Calculated properties

Al8Fe4Yb (I4/mmm) / r2SCAN / convex hull distance ΔE_hull: 0.0 meV per atom / atomisation energy per atom: 4.15 eV per atom / DOS at the Fermi level: 0.54 per eV per atom / γ_bare: 16.5 mJ/(mol K²) / density: 5.37 g/cm³ / SOC-corrected formation energy: -0.357 eV per atom
Sn4Pt4Ca3 (I-43m) / r2SCAN / convex hull distance ΔE_hull: 193 meV per atom / atomisation energy per atom: 4.56 eV per atom / DOS at the Fermi level: 0.49 per eV per atom / γ_bare: 12.6 mJ/(mol K²) / density: 8.45 g/cm³ / SOC-corrected formation energy: -0.713 eV per atom
Sc4Mg5Zr4 (I4/m) / r2SCAN / convex hull distance ΔE_hull: 67 meV per atom / atomisation energy per atom: 3.63 eV per atom / DOS at the Fermi level: 0.86 per eV per atom / γ_bare: 26.3 mJ/(mol K²) / density: 3.62 g/cm³
MoPt4 (I4/m) / r2SCAN / convex hull distance ΔE_hull: 0.0 meV per atom / atomisation energy per atom: 5.95 eV per atom / DOS at the Fermi level: 0.82 per eV per atom / γ_bare: 9.70 mJ/(mol K²) / density: 19.16 g/cm³ / SOC-corrected formation energy: -0.266 eV per atom
Ru3Si2B2 (Cmmm) / PBEsol+DMFT / γ: 5.040 mJ/(mol K²)
Zn5Ni5Ca2 (Pmmm) / r2SCAN / convex hull distance ΔE_hull: 18 meV per atom / atomisation energy per atom: 3.16 eV per atom / DOS at the Fermi level: 0.45 per eV per atom / γ_bare: 12.7 mJ/(mol K²) / density: 6.51 g/cm³
Mo2RuNiSi2 (Ima2) / PBEsol+DMFT / γ: 17.982 mJ/(mol K²)
IrCoSrO6 (P312) / r²SCAN+U / convex hull distance ΔE_hull: 26 meV per atom / DOS at the Fermi level: 0.25 per eV per atom / γ_bare: 5.22 mJ/(mol K²) / density: 6.14 g/cm³ / SOC-corrected formation energy: -1.477 eV per atom